{"compound": "Ga7P7Si2", "space_group": "#25", "method": "r2SCAN", "density [g/cm³]": 3.90, "energy above competing phases [meV/atom]": 20, "cohesive energy [eV/atom]": 3.75}
{"compound": "Al4As3N", "space_group": "#121", "method": "PET-OMAD-S (machine-learned potential)", "mean lattice thermal conductivity at 300 K [W/(m K)]": 27.66, "lattice thermal conductivity across the c axis at 300 K [W/(m K)]": 28.87, "lattice thermal conductivity along the c axis at 300 K [W/(m K)]": 25.24, "mean lattice thermal conductivity at 300 K with a single isotope of each element [W/(m K)]": 27.66}
{"compound": "rhenium sulfide selenide", "space_group": "#216", "system": "spin-paired calculation", "method": "r2SCAN+rVV10", "energy of formation [eV per atom]": -0.57}
{"compound": "FO2Os", "space_group": "#5", "method": "r2SCAN+rVV10", "density [g/cm³]": 8.57, "energy above competing phases [meV/atom]": 12, "cohesive energy [eV/atom]": 5.18}
{"compound": "ordered Ge0.5Si0.5C", "space_group": "#115", "system": "+1% uniaxial deformation along [001]", "method": "HSE06@PBE", "calculated band gap [eV]": 2.30}
{"compound": "Ruddlesden-Popper SrLa2Al2O7", "space_group": "I4/mmm", "method": "PBE", "calculated least direct gap [eV]": 3.21}
{"compound": "rock-salt yttrium arsenide", "method": "r2SCAN", "phonon-limited resistivity at 300 K along the best direction in r2SCAN [μΩ cm]": 35.63}
{"compound": "delta-AuSn", "space_group": "P63/mmc", "method": "PET-OMat-S (machine-learned potential)", "lowest optical phonon at the zone centre (negative if imaginary) [cm⁻¹]": 43.26}
{"compound": "cubic cobalt hexafluorozirconate", "method": "r2SCAN", "density [g/cm³]": 3.34, "energy above competing phases [meV/atom]": 27, "cohesive energy [eV/atom]": 5.30}
{"compound": "SbAs", "space_group": "Fm-3m", "method": "r2SCAN+rVV10", "mean absorption of a small sphere in water from 700 to 1350 nm [μm² per μm³]": 0.7, "mean absorption of a small sphere in water from 400 to 700 nm [μm² per μm³]": 2.5}
{"compound": "MnBO3", "space_group": "C2/c", "method": "r2SCAN+U", "bulk modulus [GPa]": 160}
{"compound": "AgF6Hg2Sb", "space_group": "#148", "method": "r2SCAN+rVV10", "net moment [μB per atom]": 0.00}